Crystal & Space group & System & Functional & Remark & Result \\
\hline
MgZnO2 & Pmc21 & F on O's site, site 2a at 0 0.16 0.62 & r2SCAN with HSE06 band edges & further charges may be stable & ε(+/0) − Ev 3.77 eV; Ec − ε(+/0) 0.08 eV \\
PtP & R-3m & -3% biaxial strain in the (0001) plane & TASK & - & DOS within ~0.2 eV of EF 0.455 states/eV per atom; average electron speed at the Fermi level 6.828 10⁵ m/s \\